{"compound": "S3Se3SnZr2", "space_group": "P1, #1", "method": "r²SCAN+D3(BJ)", "conventional cell volume (9 atoms) [Å³]": 222.6}